DFT results

We ran HSE06 on Ca2Ir4Ge3Si (space group #115) and found that its calculated bandgap is 0.00 eV. When La7Nb3W4O30 (space group #2) is calculated with r2SCAN + spin-orbit coupling, the valence-band spin-splitting energy is 0.00 meV, the valence-band linear Rashba/Dresselhaus spin-splitting coefficient is 0.00 eV Å, the conduction-band spin splitting is 0.00 meV and the conduction-band spin-splitting coefficient α is 0.00 eV Å. When TlAgMnBr5 (space group C2/c) is calculated with r2SCAN+U+rVV10, the magnetic moment is 0.50 μB/atom. We ran r²SCAN on Na2Pb2(CO3)3 (space group Amm2) and found that its energy above the convex hull is 1 meV/atom, its cohesive energy is 5.15 eV per atom, its mass density is 4.72 g/cm³ and its formation energy with SOC is -1.592 eV per atom.